First-principles data

[r2SCAN] ScC [I4/mmm]: ρ = 3.37 g/cm^3, energy above the convex hull of competing phases = 400 meV atom⁻¹, E_coh per atom = 6.02 eV atom⁻¹, total DOS at the Fermi energy = 0.36 per eV per atom [experiment: ScC (hexagonal): density = 3.577 g/cm³ (X-ray)]